Computed values

CaLaMnNbO6 in Pc, monoclinic was studied in r2SCAN+U shifted to the HSE06 gap, where its optical absorption edge at 1 μm⁻¹ (direct transitions only) equals 3.50 eV, its calculated blueshift of the absorption onset from the bandgap equals 0.09 eV, its optical absorption edge at 10 μm⁻¹ (direct transitions only) equals 3.79 eV, its α_direct at λ = 589 nm equals 0.00 per μm and its theoretical maximum power conversion efficiency of a 0.5 μm thick solar cell from direct absorption equals 1.2 %.
Within r2SCAN+rVV10 shifted to the HSE06 gap, C13H18N2O5 in P21 is found to have an optical absorption edge at 1 μm⁻¹ (direct transitions only) of 4.71 eV, a calculated blueshift of the absorption onset from the bandgap of 0.02 eV, an optical absorption edge at 10 μm⁻¹ (direct transitions only) of 4.75 eV, an α_direct at λ = 589 nm of 0.00 per μm and a theoretical maximum power conversion efficiency of a 0.5 μm thick solar cell from direct absorption of 0.0 %.
Within r2SCAN+rVV10 shifted to the HSE06 gap, Ca4AsI5 in C2/m is found to have an optical absorption edge at 1 μm⁻¹ (direct transitions only) of 2.79 eV, a calculated blueshift of the absorption onset from the bandgap of 0.07 eV, an optical absorption edge at 10 μm⁻¹ (direct transitions only) of 3.53 eV, an α_direct at λ = 589 nm of 0.00 per μm and a theoretical maximum power conversion efficiency of a 0.5 μm thick solar cell from direct absorption of 6.7 %.
SrRh2(SeO3)4 in P2/m was studied in r2SCAN shifted to the HSE06 gap, where its optical absorption edge at 1 μm⁻¹ (direct transitions only) equals 3.44 eV, its calculated blueshift of the absorption onset from the bandgap equals 0.19 eV, its optical absorption edge at 10 μm⁻¹ (direct transitions only) equals 4.13 eV, its α_direct at λ = 589 nm equals 0.00 per μm and its theoretical maximum power conversion efficiency of a 0.5 μm thick solar cell from direct absorption equals 1.2 %.
K2NaV3F12 in R-3 was studied in r2SCAN+U shifted to the HSE06 gap, where its optical absorption edge at 1 μm⁻¹ (direct transitions only) equals 3.23 eV, its calculated blueshift of the absorption onset from the bandgap equals 0.00 eV, its optical absorption edge at 10 μm⁻¹ (direct transitions only) equals 3.26 eV, its α_direct at λ = 589 nm equals 0.00 per μm and its theoretical maximum power conversion efficiency of a 0.5 μm thick solar cell from direct absorption equals 1.4 %.
Within r2SCAN+U shifted to the HSE06 gap, Mn5Si2O10 in P21/c, monoclinic is found to have an optical absorption edge at 1 μm⁻¹ (direct transitions only) of 2.90 eV, a calculated blueshift of the absorption onset from the bandgap of 0.04 eV, an optical absorption edge at 10 μm⁻¹ (direct transitions only) of 3.01 eV, an α_direct at λ = 589 nm of 0.00 per μm and a theoretical maximum power conversion efficiency of a 0.5 μm thick solar cell from direct absorption of 5.7 %.
h-LiBH4 was studied in r2SCAN shifted to the HSE06 gap, where its optical absorption edge at 1 μm⁻¹ (direct transitions only) equals 8.49 eV, its calculated blueshift of the absorption onset from the bandgap equals 0.35 eV, its optical absorption edge at 10 μm⁻¹ (direct transitions only) equals 8.49 eV, its α_direct at λ = 589 nm equals 0.00 per μm and its theoretical maximum power conversion efficiency of a 0.5 μm thick solar cell from direct absorption equals 0.0 %.
Within r2SCAN+rVV10 shifted to the HSE06 gap, KCrP2Se2S5 in C2, monoclinic is found to have an optical absorption edge at 1 μm⁻¹ (direct transitions only) of 2.85 eV, a calculated blueshift of the absorption onset from the bandgap of 0.10 eV, an optical absorption edge at 10 μm⁻¹ (direct transitions only) of 3.13 eV, an α_direct at λ = 589 nm of 0.00 per μm and a theoretical maximum power conversion efficiency of a 0.5 μm thick solar cell from direct absorption of 6.6 %.
Within r2SCAN+rVV10 shifted to the HSE06 gap, NaLi2TlI4 in I-42m, tetragonal is found to have an optical absorption edge at 1 μm⁻¹ (direct transitions only) of 4.19 eV, a calculated blueshift of the absorption onset from the bandgap of 0.23 eV, an optical absorption edge at 10 μm⁻¹ (direct transitions only) of 4.23 eV, an α_direct at λ = 589 nm of 0.00 per μm and a theoretical maximum power conversion efficiency of a 0.5 μm thick solar cell from direct absorption of 0.0 %.
AgAuF4 in C2/c, monoclinic was studied in r2SCAN+rVV10 shifted to the HSE06 gap, where its optical absorption edge at 1 μm⁻¹ (direct transitions only) equals 3.35 eV, its calculated blueshift of the absorption onset from the bandgap equals 0.17 eV, its optical absorption edge at 10 μm⁻¹ (direct transitions only) equals 3.69 eV, its α_direct at λ = 589 nm equals 0.00 per μm and its theoretical maximum power conversion efficiency of a 0.5 μm thick solar cell from direct absorption equals 1.9 %.
Within r2SCAN+rVV10 shifted to the HSE06 gap, K6AtCl5 in C2/m, monoclinic is found to have an optical absorption edge at 1 μm⁻¹ (direct transitions only) of 5.24 eV, a calculated blueshift of the absorption onset from the bandgap of 0.09 eV, an optical absorption edge at 10 μm⁻¹ (direct transitions only) of 6.47 eV, an α_direct at λ = 589 nm of 0.00 per μm and a theoretical maximum power conversion efficiency of a 0.5 μm thick solar cell from direct absorption of 0.0 %.
Within r2SCAN+U shifted to the HSE06 gap, CePO4 in P21/c, monoclinic is found to have an optical absorption edge at 1 μm⁻¹ (direct transitions only) of 4.73 eV, a calculated blueshift of the absorption onset from the bandgap of 0.09 eV, an optical absorption edge at 10 μm⁻¹ (direct transitions only) of 7.47 eV, an α_direct at λ = 589 nm of 0.00 per μm and a theoretical maximum power conversion efficiency of a 0.5 μm thick solar cell from direct absorption of 0.0 %.
LiTlZrCl6 in P-31c, trigonal was studied in r2SCAN+rVV10 shifted to the HSE06 gap, where its optical absorption edge at 1 μm⁻¹ (direct transitions only) equals 4.07 eV, its calculated blueshift of the absorption onset from the bandgap equals 0.31 eV, its optical absorption edge at 10 μm⁻¹ (direct transitions only) equals 4.18 eV, its α_direct at λ = 589 nm equals 0.00 per μm and its theoretical maximum power conversion efficiency of a 0.5 μm thick solar cell from direct absorption equals 0.0 %.
Within r2SCAN shifted to the HSE06 gap, Zn3V2O8 in Cmce, orthorhombic is found to have an optical absorption edge at 1 μm⁻¹ (direct transitions only) of 4.47 eV, a calculated blueshift of the absorption onset from the bandgap of 0.15 eV, an optical absorption edge at 10 μm⁻¹ (direct transitions only) of 4.65 eV, an α_direct at λ = 589 nm of 0.00 per μm and a theoretical maximum power conversion efficiency of a 0.5 μm thick solar cell from direct absorption of 0.0 %.
CsMnPuCl6 in P312, trigonal was studied in r2SCAN+U+rVV10 shifted to the HSE06 gap, where its optical absorption edge at 1 μm⁻¹ (direct transitions only) equals 5.68 eV, its calculated blueshift of the absorption onset from the bandgap equals 2.08 eV, its optical absorption edge at 10 μm⁻¹ (direct transitions only) equals 6.41 eV, its α_direct at λ = 589 nm equals 0.00 per μm and its theoretical maximum power conversion efficiency of a 0.5 μm thick solar cell from direct absorption equals 0.1 %.
K5BrCl4 in C2/m, monoclinic was studied in r2SCAN+rVV10 shifted to the HSE06 gap, where its optical absorption edge at 1 μm⁻¹ (direct transitions only) equals 6.23 eV, its calculated blueshift of the absorption onset from the bandgap equals 0.17 eV, its optical absorption edge at 10 μm⁻¹ (direct transitions only) equals 7.08 eV, its α_direct at λ = 589 nm equals 0.00 per μm and its theoretical maximum power conversion efficiency of a 0.5 μm thick solar cell from direct absorption equals 0.0 %.